Computed values

1. Ru2MoGa (space group P4/mmm): r²SCAN per-atom electron population of the occupied Ga(4p) states 2.1, centroid of the occupied Ga 4p PDOS (E_F = 0) -4.27 eV
2. BaRh4P2 (space group P4_2/mnm): r²SCAN per-atom electron population of the occupied Ba(5p) states 5.9, centroid of the occupied Ba 5p PDOS (E_F = 0) -12.73 eV, per-atom electron population of the occupied Rh(4d) states 8.3, centroid of the occupied Rh 4d PDOS (E_F = 0) -2.62 eV, per-atom electron population of the occupied P(3p) states 3.6, centroid of the occupied P 3p PDOS (E_F = 0) -4.52 eV
3. La6Ga11TaO28 (space group C2): r²SCAN per-atom electron population of the occupied Ga(4p) states 0.8, mean energy of the filled gallium 4p states measured from the valence band edge -2.96 eV, per-atom electron population of the occupied Ta(5d) states 2.3, mean energy of the filled tantalum 5d states measured from the valence band edge -3.73 eV, per-atom electron population of the occupied O(2p) states 4.9, mean energy of the filled oxygen 2p states measured from the valence band edge -1.84 eV
4. ScTi3Rh12 (space group P4/mmm): r²SCAN per-atom electron population of the occupied Sc(3d) states 1.8, centroid of the occupied Sc 3d PDOS (E_F = 0) -2.49 eV, per-atom electron population of the occupied Ti(3d) states 2.7, centroid of the occupied Ti 3d PDOS (E_F = 0) -2.44 eV, per-atom electron population of the occupied Rh(4d) states 8.2, centroid of the occupied Rh 4d PDOS (E_F = 0) -2.77 eV
5. Y2IrGa3 (space group P63/mmc): r²SCAN per-atom electron population of the occupied Ga(4p) states 2.3, centroid of the occupied Ga 4p PDOS (E_F = 0) -3.63 eV
6. Y3Ir2In4 (space group P-6): r²SCAN per-atom electron population of the occupied In(5p) states 2.2, centroid of the occupied In 5p PDOS (E_F = 0) -2.61 eV
7. Sr2MnIr3Ge4 (space group P-4m2): r²SCAN per-atom electron population of the occupied Mn(3d) states 5.6, centroid of the occupied Mn 3d PDOS (E_F = 0) -3.05 eV, per-atom electron population of the occupied Ir(5d) states 8.2, centroid of the occupied Ir 5d PDOS (E_F = 0) -2.83 eV, per-atom electron population of the occupied Ge(4s) states 1.5, centroid of the occupied Ge 4s PDOS (E_F = 0) -9.14 eV
8. CrTe2 (space group Cmce): r2SCAN+rVV10 per-atom electron population of the occupied Cr(3d) states 4.9, centroid of the occupied Cr 3d PDOS (E_F = 0) -1.79 eV, per-atom electron population of the occupied Te(5s) states 1.8, centroid of the occupied Te 5s PDOS (E_F = 0) -10.83 eV, per-atom electron population of the occupied Te(5p) states 4.3, centroid of the occupied Te 5p PDOS (E_F = 0) -2.42 eV
9. MgHg2Te3 (space group Cc): r2SCAN+rVV10 per-atom electron population of the occupied Hg(5d) states 10, mean energy of the filled mercury 5d states measured from the valence band edge -6.72 eV, per-atom electron population of the occupied Te(5s) states 1.9, mean energy of the filled tellurium 5s states measured from the valence band edge -10.97 eV, per-atom electron population of the occupied Te(5p) states 5.0, mean energy of the filled tellurium 5p states measured from the valence band edge -2.08 eV
10. LaTiAsO (space group P4/nmm): r²SCAN per-atom electron population of the occupied As(4s) states 1.6, centroid of the occupied As 4s PDOS (E_F = 0) -11.26 eV, per-atom electron population of the occupied As(4p) states 3.9, centroid of the occupied As 4p PDOS (E_F = 0) -3.18 eV, per-atom electron population of the occupied O(2p) states 4.7, centroid of the occupied O 2p PDOS (E_F = 0) -4.34 eV
11. La3RhSi3 (space group C2/m): r²SCAN per-atom electron population of the occupied Si(3p) states 2.8, centroid of the occupied Si 3p PDOS (E_F = 0) -2.62 eV
12. RuO2F (space group Pnna): r²SCAN per-atom electron population of the occupied Ru(4d) states 5.6, mean energy of the filled ruthenium 4d states measured from the valence band edge -4.11 eV, per-atom electron population of the occupied O(2p) states 4.6, mean energy of the filled oxygen 2p states measured from the valence band edge -3.54 eV, per-atom electron population of the occupied F(2p) states 5.6, mean energy of the filled fluorine 2p states measured from the valence band edge -4.65 eV